Simulation summary

r²SCAN+U run on ZnFeSi4O10 (P4/ncc) finished: energy above the convex hull = 60 meV/atom, ρ_calc = 3.38 g/cc
r²SCAN+rVV10 run on InAlS2 (C2/c) finished: elastic tensor component C11 = 62.8 GPa, elastic tensor component C12 = 13.9 GPa, elastic tensor component C13 = 31.3 GPa, elastic tensor component C22 = 38.2 GPa, elastic tensor component C23 = 13.1 GPa, elastic tensor component C33 = 60.1 GPa
r²SCAN+rVV10 run on KAgAuBr6 (P1) finished: spontaneous magnetization = 0.040 T
r²SCAN+rVV10 run on R-3m B13C2(0001)/Pnnm FeSe2(001) stack finished: closest atomic contact across the interface = 1.79 Å